rhombohedral CaBi₂TiO₆ (#146) by r²SCAN -> band center of the strongest IR absorption 501 cm⁻¹, maximum IR mode intensity 2302 km/mol, total integrated IR intensity 12082 km/mol, wavenumber of the highest-lying longitudinal polar phonon 679 cm⁻¹